crystal & symmetry & functional & remark & E_form [eV/atom] \\
\hline
Tb2FeSe4 & Pnma, orthorhombic & r2SCAN meta-GGA & - & -1.6 \\
K2NbAsO6 & Fm-3m, cubic & DFT (PBEsol) & - & -2.0 \\
LaAlF6 & Fm-3m, cubic & TM & - & -3.9 \\
Ru8Ag & I4/mmm & DFT (PBEsol) & - & 0.6 \\
LiPN2 & P43212 & r2SCAN meta-GGA & - & -0.9 \\
Ba2Ag7Zn2 & C2/m & r2SCAN meta-GGA & - & -0.1 \\
TlKS & Pnma, orthorhombic & HSE06 hybrid DFT & doubtful: it includes the strain energy of another functional's geometry & -0.8 \\
TaNb6Al & Pmm2 & r2SCAN meta-GGA & - & -0.1 \\
MgSc4Al5 & P4/mmm, tetragonal & PET-OMAD-S (machine-learned potential) & - & -0.4 \\
ScInVCl6 & P-31c, trigonal & r2SCAN+U+rVV10 & - & -1.8 \\
Ga5P4Sb & I-4m2 & optB88-vdW & - & -0.3 \\
Sr3GeN3 & R-3, rhombohedral & r2SCAN meta-GGA & - & -0.8 \\